Calculated properties

At the DFT (r2SCAN) level, AlIn3Sc3N7 (R3m, No. 160) shows a volume of the unit cell (hexagonal axes) of 482.1 Å³ and a number of atoms in the cell of 42. At the DFT (r2SCAN) level, KRbSe3 (Cmc21, No. 36) shows a volume of the unit cell (20 atoms) of 652.3 Å³. At the hybrid DFT (HSE06) level, GaAgCa2 (P4/mmm, No. 123) shows a volume of the unit cell (Z = 1) of 101.7 Å³. At the r²SCAN+rVV10 level, Cd3Cu2Se4 (P-4m2, No. 115) shows a volume of the unit cell (9 atoms) of 217.3 Å³ and a volume per atom of 24.14 Å³. According to DFT (PBEsol), Ga4MgP4S (R3m, No. 160) has a volume of the unit cell (hexagonal axes) of 619.1 Å³ and a number of formula units Z of 3. At the rev-vdW-DF2 level, Hg5SSeTe3 (R3m) shows a volume of the unit cell (hexagonal axes) of 1009 Å³ and a number of formula units Z of 3. According to SOGGA, HgPbSeTe (P2/m, No. 10) has a volume of the unit cell of 219.3 Å³, a number of atoms in the cell of 8 and a volume per atom of 27.42 Å³. According to PET-OMat-S (machine-learned potential), Ga5InN6 (P31m, No. 157) has a volume of the unit cell (12 atoms) of 148.8 Å³.